{"formula": "MgPrRh", "sg": "Pnma", "xc": "DFT-r2SCAN", "volume of the conventional unit cell [Å³]": 265.8, "number of formula units Z": 4}
{"formula": "GeNi₂Si", "sg": "Pmn2₁", "xc": "PET-OMat-S (machine-learned potential)", "volume of the conventional unit cell [Å³]": 102.9, "number of formula units Z": 2, "volume per atom [Å³]": 12.87}
{"formula": "AgNiPtTa", "sg": "I-4m2", "xc": "DFT-PBEsol", "volume of the conventional unit cell [Å³]": 116.8, "number of atoms in the cell": 8, "volume per atom [Å³]": 14.60}
{"formula": "BeLi₂O₁₂P₄", "sg": "I-4", "xc": "DFT-HSE06", "volume of the conventional unit cell [Å³]": 443.5, "number of formula units Z": 2}
{"formula": "MnS₄Zn₃", "sg": "Pmn2₁", "xc": "DFT-r2SCAN", "volume of the conventional unit cell (16 atoms) [Å³]": 334.4}
{"formula": "CdHgSeTe", "sg": "P3m1", "xc": "DFT-PBE", "volume of the conventional unit cell [Å³]": 133.7, "number of formula units Z": 1}
{"formula": "C15 CaPt₂", "xc": "SCAN", "volume of the conventional unit cell (Z = 8) [Å³]": 430.9, "volume per atom [Å³]": 17.95}
{"formula": "Ca2Pb2YInTe6", "sg": "C2/m", "xc": "DFT-r2SCAN", "volume of the conventional unit cell (Z = 2) [Å³]": 814.1, "volume per atom [Å³]": 33.92}